Simulation summary

r2SCAN gives orthorhombic AuKRbAs [Ama2] a conventional cell volume of 501.0 Å³ and a number of atoms in the cell of 16.
r2SCAN predicts that Cs3NaAu4 [Pmmn] has a conventional cell volume (16 atoms) of 635.7 Å³ and a volume per atom of 39.73 Å³.
r2SCAN predicts that monoclinic VHF4 [C2/m] has a conventional cell volume (12 atoms) of 151.6 Å³ and a volume per atom of 12.63 Å³.
r2SCAN gives Ca2Pt2Zn [Cmmm] a conventional cell volume of 224.0 Å³ and a number of formula units Z of 2.
SCAN+rVV10 predicts that orthorhombic Al3Cu2PdZr2Sc [Amm2] has a conventional cell volume of 299.1 Å³ and a number of atoms in the cell of 18.
N12 gives TaIrPtAl [R3m] (remark: doubtful: it relaxed to a cell whose proportions differ from the given one's by over 8%) a conventional cell volume (hexagonal axes, 12 atoms) of 186.0 Å³.
r2SCAN predicts that monoclinic Pt9Pd6RuP2 [C2/m] has a conventional cell volume (Z = 2) of 536.8 Å³.
r2SCAN+D3(BJ)-ATM gives orthorhombic Sc2RbCl7 [Cmmm] a conventional cell volume (Z = 2) of 522.1 Å³.
r2SCAN predicts that NiCu2Zn [P4/mmm] has a conventional cell volume (4 atoms) of 45.96 Å³.
r2SCAN predicts that TlPb2LaSnSe4S [P63mc] has a conventional cell volume of 600.2 Å³ and a number of formula units Z of 2.
r2SCAN predicts that tetragonal In3Au7Pt2 [P4/mmm] has a conventional cell volume of 213.8 Å³ and a number of atoms in the cell of 12.
PBEsol predicts that orthorhombic GaScB2N4 [Cmmm] has a conventional cell volume of 133.2 Å³, a number of atoms in the cell of 16 and a volume per atom of 8.326 Å³.